First-principles data

1. SrAuSi (P-6m2): rSCAN unit cell volume (3 atoms) 73.66 Å³
2. ZrTi3N4 (Cmmm): PBE unit cell volume 330.1 Å³, number of formula units Z 4